Simulation summary

trigonal Ta3N2 [P31m] was studied in r²SCAN, where its unit cell volume equals 981.6 Å³, its number of atoms in the cell equals 80 and its volume per atom equals 12.27 Å³.
tetragonal LaYV2O8 [I-4m2] was studied in TM, where its unit cell volume equals 342.2 Å³ and its number of formula units Z equals 2.
Within PET-OMat-S (machine-learned potential), trigonal In4N2PAs [P3m1] is found to have a unit cell volume of 172.5 Å³, a number of atoms in the cell of 8 and a volume per atom of 21.56 Å³.
Within GAM, hexagonal Ni7Sn [P-6m2] (remark: doubtful) is found to have a unit cell volume of 96.73 Å³ and a number of atoms in the cell of 8.
tetragonal Ca2FeMoBi4 [P-4m2] was studied in MACE-MPA-0 (machine-learned potential), where its unit cell volume (Z = 1) equals 213.3 Å³.
alpha-MoSi2 [I4/mmm] was studied in TPSS, where its unit cell volume equals 80.09 Å³ and its number of atoms in the cell equals 6.
tetragonal CaLa2Pt4Ga3 [P-4m2] was studied in r²SCAN, where its unit cell volume (Z = 1) equals 208.6 Å³.
monoclinic NiCrF5 [C2/c] was studied in r2SCAN+U, where its unit cell volume equals 342.2 Å³ and its number of atoms in the cell equals 28.
hexagonal NbAs [P-6m2] was studied in r²SCAN, where its unit cell volume (Z = 1) equals 35.20 Å³.
tetragonal LaIrB [P4_2/mmc] was studied in r²SCAN, where its unit cell volume (Z = 2) equals 123.5 Å³.
cubic Ti5Ru3 [Im-3m] was studied in WC, where its unit cell volume (16 atoms) equals 233.0 Å³.
Within r2SCAN+rVV10, orthorhombic GeC [Pmma] is found to have a unit cell volume (80 atoms) of 1338 Å³.
Within r2SCAN+rVV10, C12H13NO5 [P21] is found to have a unit cell volume of 548.1 Å³, a number of formula units Z of 2 and a volume per atom of 8.840 Å³.
tetragonal MgSnP [P4/nmm] was studied in PBEsol, where its unit cell volume (Z = 2) equals 156.0 Å³.
orthorhombic Sn3Ge5C2 [Imm2] was studied in PBEsol, where its unit cell volume equals 419.5 Å³ and its number of atoms in the cell equals 20.
tetragonal K4Sr4AsPBi2 [I4mm] was studied in PBEsol, where its unit cell volume (24 atoms) equals 962.8 Å³ and its volume per atom equals 40.12 Å³.
monoclinic Ca2Fe2N3 [C2/m] was studied in r²SCAN, where its unit cell volume (14 atoms) equals 184.9 Å³.
tetragonal ZrGeTe [P4/nmm] was studied in r2SCAN+rVV10, where its unit cell volume equals 137.0 Å³, its number of atoms in the cell equals 6 and its volume per atom equals 22.83 Å³.
triclinic Cd5STe2Se2 [P1] was studied in BEEF-vdW, where its unit cell volume (10 atoms) equals 322.0 Å³ and its volume per atom equals 32.20 Å³.
Within SevenNet-0 (machine-learned potential), orthorhombic Mn7Ni [Pmmm] is found to have a unit cell volume of 86.62 Å³ and a number of formula units Z of 1.
rhombohedral CaGe(BO3)2 [R-3] was studied in r²SCAN, where its unit cell volume (hexagonal axes) equals 300.0 Å³, its number of formula units Z equals 3 and its volume per atom equals 10.00 Å³.
Within PBEsol, monoclinic In2GaAlP4 [Cm] is found to have a unit cell volume of 725.3 Å³ and a number of atoms in the cell of 32.
Within r²SCAN, rhombohedral LiBeAsO4 [R3] is found to have a unit cell volume (hexagonal axes, Z = 18) of 1338 Å³.
Within MS-B86bl, monoclinic GeSi7 [Pm] is found to have a unit cell volume of 164.8 Å³ and a number of formula units Z of 1.